Computed values

orthorhombic MnNi5 (Cmmm, #65) | DFT-r2SCAN | magnetic moment at the Mn site: 3.53 μ_B
Y6MoO12 (R-3), neutral O vacancy, site 18f at 0.04 0.18 0.89, O-rich | DFT-r2SCAN | formation enthalpy: 4.58 eV